Computed values

FePt2Pd [P4/mmm] was studied in DFT (LDA) (remark: not the ground state), where its formation energy equals -0.14 eV per atom.
Within PET-OMat-S (machine-learned potential), tetragonal LaCo2SiAs [I4mm] is found to have a minimum optical phonon frequency ω_min at the Γ point (imaginary modes negative) of 130.7 cm-1.
Within HISS, cubic Ni3Pb [Pm-3m] is found to have a mean density of states in a window of roughly ±0.2 eV centred on EF of 0.312 states/eV per atom and a mean Fermi speed of 2.949 10⁵ m/s.
Within v2-sregTM, Si substituting for Ga (site 1 of 3) in La2Pd3InGa4 [C222] (1 in 12) is found to have a mean density of states in a window of roughly ±0.4 eV centred on EF of 0.550 states/eV per atom.
orthorhombic Fe4Ni5Zn [Pmmm] was studied in DFT (r2SCAN), where its principal EFG component Vzz at the Zn site equals 2.04 ×10²¹ V/m², its ηQ(Zn) equals 0.31, its Zn quadrupolar coupling constant CQ (absolute value) equals 6.01 MHz and its max. NQR freq. (Zn) equals 1.77 MHz.
orthorhombic Cd3HgTe4 [Fmm2] was studied in DFT (r2SCAN), where its mh* (harmonic average over directions) equals 0.147 mₑ.
cubic CoRu2Sb [Fm-3m] ((111) in-plane biaxial strain of +3%, no out-of-plane cell relaxation) was studied in v2-sregTM, where its mean density of states in a window of roughly ±0.2 eV centred on EF equals 0.711 states/eV per atom, its mean Fermi speed equals 2.896 10⁵ m/s, its spin polarization ratio near the Fermi energy equals 58.98 % and its max. atomic spin moment ms equals 1.792 Bohr magnetons.
Within DFT (r2SCAN), ScAlWO6 [P-31c] is found to have a mean Bader effective charge QB of Sc of 2.21 e, a mean Bader effective charge QB of Al of 2.59 e, a mean Bader effective charge QB of W of 3.17 e and a mean Bader effective charge QB of O of -1.33 e.
Within r2SCAN with HSE06 band edges, antisite Dy on the Nb sublattice (Dy_Nb) in monoclinic Sr2DyNbO6 [P21/c] (remark: further charges may be stable) is found to have a luminescence band width at 300 K for capture of an electron by the defect with charge -1 of 0.57 eV.
hexagonal Ti6GaGe(0001) [P-6m2] was studied in the study of adsorption in HSE06+D4 (starting from r2SCAN's structures) (remark: on one of two sides that nearly tie), where its ΔE_H* (HSE06+D4) equals -1.60 eV, its ΔE_S* (HSE06+D4) equals -3.77 eV and its E_ads(H) − E_ads(S) (HSE06+D4) equals 2.17 eV.
Within r2SCAN+rVV10, cubic AgBr(100) with a cubic PbS(100) overlayer, fit 2 is found to have a work of separation of 0.530 J m-2, a smallest cross-interface atomic separation of 2.62 angstrom and an interfacial dipole energy of -1.06 eV.
trigonal Pt2Se3S [P-3m1] was studied in r2SCAN+rVV10, where its mean Bader effective charge QB of Pt equals 0.26 e, its mean Bader effective charge QB of Se equals -0.07 e and its mean Bader effective charge QB of S equals -0.31 e.